Calculated properties

Formula & Space group & Theory & Result \\
\hline
NbPdS2 & P-6m2, hexagonal & PBEsol & unit cell volume 68.72 Å³; number of formula units Z 1 \\
Cd2SbBr & P3m1, trigonal & PBE & unit cell volume 148.9 Å³; number of atoms in the cell 4 \\
RbY3Ag2Te6 & C2/m & r²SCAN+rVV10 & unit cell volume (Z = 2) 835.7 Å³ \\
TiCoZn & Cmcm, orthorhombic & PBEsol & unit cell volume 156.4 Å³; number of formula units Z 4 \\
ZnPb3Se2Te2 & Cmmm, orthorhombic & PBEsol & unit cell volume 455.3 Å³; number of formula units Z 2 \\
MnAs2O6 & P-31m, trigonal & N12 & unit cell volume 92.22 Å³; number of atoms in the cell 9 \\
Tl2Mg2US6 & C2/m, monoclinic & r²SCAN+rVV10 & unit cell volume 544.1 Å³; number of atoms in the cell 22 \\
Hf2RhAg3 & P4mm, tetragonal & r2SCAN & unit cell volume (6 atoms) 106.7 Å³ \\
rutile-type OsO2 & - & LAK & unit cell volume (6 atoms) 67.14 Å³; volume per atom 11.19 Å³ \\
HgP2 & R3m & LDA & unit cell volume (hexagonal axes, 9 atoms) 187.3 Å³; volume per atom 20.81 Å³ \\
Ca15Rh(O2)16 & I4/mmm, tetragonal & PBE0 & unit cell volume 1181 Å³; number of formula units Z 2 \\
EuCuGe3 & I4mm, tetragonal & HSE06 & unit cell volume 197.8 Å³; number of atoms in the cell 10; volume per atom 19.78 Å³ \\
Pb2Sn2Se3Te & Pmmm, orthorhombic & optB86b-vdW & unit cell volume 235.0 Å³; number of atoms in the cell 8; volume per atom 29.37 Å³ \\
InCu2Sb & P-6m2, hexagonal & PET-OMat-S (machine-learned potential) & unit cell volume (Z = 1) 76.49 Å³; volume per atom 19.12 Å³ \\
BaCaF2Br2 & P4mm, tetragonal & PET-MAD-S 1.6 (machine-learned potential) & unit cell volume 134.9 Å³; number of formula units Z 1 \\
Mg2GeSe4 & Fd-3m, cubic & mBEEF & unit cell volume (Z = 8) 1294 Å³ \\
KCdAs & P4/nmm, tetragonal & PET-MAD-S 1.6 (machine-learned potential) & unit cell volume (Z = 2) 165.2 Å³; volume per atom 27.54 Å³ \\
Rh2WO6 & P-31m & PBEsol & unit cell volume 92.61 Å³; number of formula units Z 1 \\
Pb4CdTeS4 & Immm, orthorhombic & r2SCAN & unit cell volume 537.1 Å³; number of formula units Z 2 \\
TiGeSi & C2/c, monoclinic & MACE-MPA-0 (machine-learned potential) & unit cell volume 180.4 Å³; number of formula units Z 4 \\
HfOHI & R-3m, rhombohedral & LDA & unit cell volume (hexagonal axes) 357.1 Å³; number of formula units Z 6 \\
Sb & R-3m, rhombohedral & r²SCAN+D4 & unit cell volume (hexagonal axes) 397.0 Å³; number of atoms in the cell 12 \\
TiTaV2C4 & I4/mmm, tetragonal & r2SCAN & unit cell volume (Z = 2) 157.4 Å³; volume per atom 9.840 Å³ \\
Al2Co & I4_1/amd, tetragonal & r2SCAN & unit cell volume (Z = 4) 163.8 Å³; volume per atom 13.65 Å³ \\
Zn2Cd2STe3 & C2, monoclinic & r2SCAN & unit cell volume 465.4 Å³; number of atoms in the cell 16 \\
ZrTiGe2 & P-6m2, hexagonal & LDA & unit cell volume 71.76 Å³; number of formula units Z 1 \\
La2HfO4 & C2/m & r²SCAN+rVV10 & unit cell volume (28 atoms) 489.2 Å³; volume per atom 17.47 Å³ \\
simple cubic As & - & PBEsol & unit cell volume (1 atom) 19.58 Å³ \\
4H-Cu & P6_3/mmc, hexagonal & EAM (force field) & unit cell volume (4 atoms) 47.60 Å³ \\
Pd8SnSb2 & C2/m, monoclinic & PBEsol & unit cell volume (22 atoms) 358.9 Å³; volume per atom 16.31 Å³ \\
C15b NdMgNi4 & - & r2SCAN & unit cell volume 347.8 Å³; number of atoms in the cell 24; volume per atom 14.49 Å³ \\
BaPb2Zr3O9 & C2 & r2SCAN & unit cell volume (Z = 2) 443.8 Å³; volume per atom 14.79 Å³ \\